DFT results

At the PBE level, CdSb2O6 [P-31m] shows a cell volume of 121.0 Å³, a number of atoms in the cell of 9 and a volume per atom of 13.44 Å³.

At the HSE06 level, Cs$_2$PbSnI$_6$ [P-3m1] shows a unit cell volume (10 atoms) of 501.9 Å³.

At the PBE level, B2 HfRu shows a cell volume (2 atoms) of 34.26 Å³.

At the r²SCAN+rVV10 level, AcTa$_2$O$_6$ [P4/mmm] shows a volume of the conventional unit cell of 127.3 Å³ and a number of formula units Z of 1.

According to r2SCAN, Rh$_2$Ni$_2$Cu$_3$ [C2/m] has a unit cell volume of 169.8 Å³, a number of atoms in the cell of 14 and a volume per atom of 12.13 Å³.

According to LAK, Mg6AlGa [P4/mmm] has a cell volume V (8 atoms) of 162.8 Å³.

At the PBEsol level, PbSe [Cmcm] shows a unit-cell volume (Z = 4) of 229.8 Å³.

According to HSE06, MgSc2HfO6 [R3] has a unit cell volume (hexagonal axes, Z = 3) of 346.5 Å³.

According to optPBE-vdW, Pb3SSe2 [P21/m] has a conventional cell volume of 353.0 Å³, a number of formula units Z of 2 and a volume per atom of 29.41 Å³.

According to r2SCAN, AmMoN$_3$ [C2/c] has a volume of the unit cell (40 atoms) of 608.8 Å³.

According to PET-OMat-S (machine-learned potential), Al$_6$N$_5$As [P31m] has a cell volume V (Z = 1) of 146.1 Å³.

According to r²SCAN+rVV10, TiWC [R3m] has a unit cell volume (hexagonal axes, Z = 3) of 112.8 Å³.